Crystal; Space group; Theory; Result
tin; Pm-3m, cubic; PET-OMAD-S (machine-learned potential); cell volume (1 atom) 27.82 Å³
Ir2Au2Ga3Sn3; Pm; PET-MAD-S 1.6 (machine-learned potential); cell volume (Z = 1) 196.0 Å³
RuNi7Si8; Cm, monoclinic; PET-OMat-S (machine-learned potential); cell volume (Z = 2) 396.1 Å³
NbZrN2; P-6m2, hexagonal; PET-OMat-S (machine-learned potential); "cell volume 45.83 Å³; number of formula units Z 1"